DFT results

tetragonal SnPb₂Au (space group I-42m, No. 121) by r²SCAN+rVV10 => magnetic moment 0.00 μB per formula unit
Rb2CaVCl6 (space group Fm-3m) by r²SCAN+U+rVV10 => magnetic moment 0.00 μB per formula unit
monoclinic Ga₁₆CdPb₇Te₁₆Se₁₆ (space group C2, No. 5) by GGA-PBEsol => magnetic moment 0.00 μB per formula unit
TiVGe (space group I4/mmm) by r²SCAN => magnetic moment 0.00 μB per formula unit
monoclinic Zr₃K₂Cl₉ (space group C2/m, No. 12) by r²SCAN+rVV10 => magnetic moment 2.00 μB per formula unit
monoclinic InCo₂Sb (space group P2₁, No. 4) by GGA-PBE (remark: another spin order may be lower) => magnetic moment 1.50 μB per formula unit
tetragonal AlHg₂CuS₄ (space group I-4, No. 82) by r²SCAN => magnetic moment 0.00 μB per formula unit
monoclinic hafnium trisulfide (HfS₃) (space group P2₁/m, No. 11) by r²SCAN+D4 => magnetic moment 0.00 μB per formula unit
orthorhombic Hf₂LuRbO₆ (space group Pmc2₁, No. 26) by r²SCAN => magnetic moment 0.00 μB per formula unit
tetragonal MnK₃BrF₆ (space group P4/mbm, No. 127) by r²SCAN+U => magnetic moment 3.00 μB per formula unit
CaP4 (space group P21/c) by r²SCAN => magnetic moment 0.00 μB per formula unit
orthorhombic Ni₃Pd (space group Pmmm, No. 47) by DFT-LDA (remark: another spin order may be lower) => magnetic moment 2.35 μB per formula unit
orthorhombic lithium magnesium germanate (Li₂MgGeO₄) (space group Pmn2₁, No. 31) by r²SCAN => magnetic moment 0.00 μB per formula unit
Cs2MoO4 (space group C2/m) by GGA-PBE => magnetic moment 0.00 μB per formula unit
tetragonal ZnAg₂GeSe₄ (space group I-42m, No. 121) by HSE => magnetic moment 0.00 μB per formula unit
Sc5Ga2Sb (space group I4/mcm) by r²SCAN => magnetic moment 2.05 μB per formula unit
Na2MoF5 (space group P4/mmm) by r²SCAN+SOC (remark: not the ground state) => magnetic moment 3.00 μB per formula unit
AgBi2Se3Cl (space group P21/m) by r²SCAN+rVV10 => magnetic moment 0.00 μB per formula unit
orthorhombic Sn₂S (space group Imma, No. 74) by r²SCAN => magnetic moment 0.00 μB per formula unit
Li5CoMn2O8 (space group C2) by r²SCAN (remark: another spin order may be lower) => magnetic moment 6.00 μB per formula unit
rhombohedral ScKTe₂ (space group R-3m, No. 166) by r²SCAN+rVV10 => magnetic moment 0.00 μB per formula unit
orthorhombic GdSeO₄F (space group Pnma, No. 62) by r²SCAN => magnetic moment 0.00 μB per formula unit
hexagonal VNb₃Se₆ (space group P6₃22, No. 182) by r²SCAN => magnetic moment 2.03 μB per formula unit
tetragonal Os₂Ta₃Y (space group P4/mmm, No. 123) by r²SCAN => magnetic moment 0.00 μB per formula unit